First-principles data

With r2SCAN, we obtain for V₁₄MoRh (P4/mmm, #123) (remark: metallic, and in good metals electrons carry most of the heat) a speed of longitudinal sound waves of 6.00 km/s, a shear sound velocity of 2.53 km/s, an average sound speed v_avg of 2.86 km/s, a Debye temperature θD of 359 K and a κL,min of 1.1 W/m-K.
Calculations on Sn on Sb's site in SbAsO4 (P21/m) with r2SCAN+rVV10 with HSE06 band edges yield a zero-phonon line for electron capture in charge state 0 of 2.82 eV, a structural relaxation energy after a defect of charge 0 captures an electron of 1.00 eV, an avg. phonon energy (e⁻ capture at q = 0) of 55 meV, a lower limit on the Huang–Rhys factor for electron capture by a center of charge 0 of 18.0, a classical electron capture barrier ΔEb (initial charge 0) of 0.83 eV and a free-to-bound emission peak (radiative electron capture, initial q = 0) of 1.82 eV.